Calculated properties

Task: estimate the r2SCAN result for Ga₂AgSc₃ (space group P4/mmm, #123).
Answer: cell volume (6 atoms) 114.6 Å³

Q: What does r2SCAN give for Ni6TiSiGe3 (space group P-6m2)?
A: The volume of the unit cell is 137.0 Å³, the number of formula units Z is 1 and the volume per atom is 12.46 Å³.

Task: estimate the PBEsol result for PtAl7 (space group P-1).
Answer: unit cell volume 123.5 Å³ and number of atoms in the cell 8

Q: What does LDA give for Ni₄Pt (space group I4/mmm, #139)?
A: The volume of the conventional unit cell is 111.2 Å³, the number of atoms in the cell is 10 and the volume per atom is 11.12 Å³.

Task: estimate the PET-OMat-S (machine-learned potential) result for ZnMg₂S₃ (space group P-3m1, #164).
Answer: cell volume V 104.9 Å³ and number of formula units Z 1

Q: What does PBEsol give for Au₄Li₃NaBr₈ (space group R-3m, #166)?
A: The cell volume (hexagonal axes, 48 atoms) is 1328 Å³.

Task: estimate the r2SCAN result for CuLi₃Te₂ (space group Ibam, #72).
Answer: cell volume V (24 atoms) 499.0 Å³

Task: estimate the PET-MAD-S 1.6 (machine-learned potential) result for Si7C (space group P-43m).
Answer: conventional cell volume (Z = 1) 137.9 Å³

Q: What does PBEsol give for ZnCuNaTe₂ (space group P-4m2, #115)?
A: The cell volume V (Z = 1) is 124.5 Å³.

Q: What does HSE06 give for Al₂Mg₂SrN₄ (space group Cm, #8)?
A: The cell volume V is 220.9 Å³ and the number of formula units Z is 2.

Q: What does r2SCAN give for ZnNi₃ (space group Pmmn, #59)?
A: The unit cell volume (8 atoms) is 88.32 Å³.

Q: What does r2SCAN give for Co₃Mn₂ (space group R-3m, #166)?
A: The cell volume (hexagonal axes) is 179.2 Å³ and the number of atoms in the cell is 15.